Computed values

Calculations on Hf₃SnS₈ (P4̄m2, no. 115) with MACE-MPA-0 (machine-learned potential) yield a unit cell volume (12 atoms) of 253.9 Å³ and a volume per atom of 21.16 Å³.